Calculated properties

## FeAuZn6 (P4/mmm)
r²SCAN results
energy above hull: 46 meV/atom
cohesive energy: 2.17 eV/atom
states at Fermi level: 0.37 per eV per atom
unenhanced Sommerfeld coefficient: 7.04 mJ/(mol K²)
density: 9.56 g/cm³
formation energy with spin-orbit coupling: -0.062 eV/atom

## Ba-Ru-Zn-Ga compound BaRuZn$_2$Ga (No. 123)
r²SCAN results
energy above hull: 0.0 meV/atom
cohesive energy: 3.16 eV/atom
states at Fermi level: 0.36 per eV per atom
unenhanced Sommerfeld coefficient: 4.25 mJ/(mol K²)
density: 6.34 g/cm³